formula; symmetry; case; functional; result; experiment
monoclinic Ba2Sn2S5; C2/m; -; DFT-HSE06; "calculated minimum direct band gap 1.09 eV; bandgap calculated with spin–orbit coupling (SOC) 0.27 eV; calculated direct band gap with SOC 1.09 eV"; -
orthorhombic Mo12NiAl3; Pmmm; -; DFT-r2SCAN; mean interband ε″ (800–2500 nm) 68; -
cubic GaN(100)/CaS(100); -; -; r2SCAN+rVV10; "interfacial work of separation 1.10 J/m²; shortest film–substrate distance 2.26 Å; interfacial dipole shift 0.47 eV"; -
alumotantite (AlTaO4); -; -; DFT-r2SCAN; "shear modulus of elasticity 143 GPa; E 363 GPa; Poisson's ratio ν 0.27; crystal density 7.52 g/cm³; bulk modulus under hydrostatic loading 262 GPa; universal anisotropy factor AU 0.28"; density 7.47 g/cm³ (alumotantite)
orthorhombic Sr6In5Al; Cmmm; -; DFT-r2SCAN; "number of 5s electrons per indium atom in filled states 1.6; occupied In 5s band center relative to the Fermi level -5.17 eV; number of 5p electrons per indium atom in filled states 2.6; occupied In 5p band center relative to the Fermi level -1.22 eV; number of 3p electrons per aluminum atom in filled states 2.6; occupied Al 3p band center relative to the Fermi level -1.15 eV"; -
ilmenite-type CuVO3; R-3; -; DFT-r2SCAN; "band-gap shift per unit pressure -3.0 meV/GPa; calculated V(dE_g/dV) 0.49 eV; calculated volume deformation potential of the minimum direct band gap 0.72 eV; bulk modulus under hydrostatic loading 164 GPa"; -
tetragonal CuMg2GaS4; I-42m; -; DFT-r2SCAN; "C11 89.5 GPa; C12 59.9 GPa; C13 59.2 GPa; C33 96.3 GPa; C44 34.9 GPa; C66 42.1 GPa"; -
orthorhombic V3AuN; Cmmm; -; r2SCAN with spin–orbit coupling; orbital moment μL of Au for spins parallel to the a axis 0.007 μB; -
orthorhombic BaPd2In5; Immm; -; DFT-r2SCAN; V/N 24.5 Å³ per atom; -
monoclinic HgTeCl; C2/m; -; r2SCAN+rVV10; me* 0.21 m_0; -
trigonal MgHg2Zn3S6; P3m1; -; DFT-PBEsol; lowest zone-centre optic mode frequency (negative when imaginary) 21.10 cm^-1; -
1T-ZrS2; -; valence-band holes; HSE06 with spin–orbit coupling; "Seebeck coefficient at 600 K and a carrier concentration of 1e+18 cm⁻³ 639 μV K⁻¹; Seebeck coefficient at 600 K and a carrier concentration of 1e+19 cm⁻³ 441 μV K⁻¹; Seebeck coefficient at 600 K and a carrier concentration of 1e+20 cm⁻³ 244 μV K⁻¹; Seebeck coefficient at 600 K and a carrier concentration of 1e+21 cm⁻³ 88 μV K⁻¹"; -